[r²SCAN] Hf2Zr2Ni2In5 in P2/m: plasma frequency = 2.96 eV, rms Fermi velocity = 3.92 ×10⁵ m/s, resistivity times mean free path = 24.2 ×10⁻¹⁶ Ω m², lowest plasma frequency = 2.21 eV, highest plasma frequency = 3.96 eV, resistivity times mean free path along best axis = 14.8 ×10⁻¹⁶ Ω m²
[r²SCAN] HfTi2AgN in P4/mmm: plasma frequency = 2.64 eV, rms Fermi velocity = 3.19 ×10⁵ m/s, resistivity times mean free path = 24.7 ×10⁻¹⁶ Ω m², lowest plasma frequency = 2.16 eV, highest plasma frequency = 2.85 eV, resistivity times mean free path along best axis = 20.8 ×10⁻¹⁶ Ω m²
[r²SCAN] B19 Ti2NiCu in Pmm2: plasma frequency = 3.09 eV, rms Fermi velocity = 3.12 ×10⁵ m/s, resistivity times mean free path = 17.0 ×10⁻¹⁶ Ω m², lowest plasma frequency = 1.79 eV, highest plasma frequency = 4.70 eV, resistivity times mean free path along best axis = 7.59 ×10⁻¹⁶ Ω m²
[r²SCAN] ordered Sc3Hf0.5Zr1.5 in P2_1/m: plasma frequency = 2.21 eV, rms Fermi velocity = 2.01 ×10⁵ m/s, resistivity times mean free path = 21.7 ×10⁻¹⁶ Ω m², lowest plasma frequency = 1.13 eV, highest plasma frequency = 3.06 eV, resistivity times mean free path along best axis = 12.0 ×10⁻¹⁶ Ω m²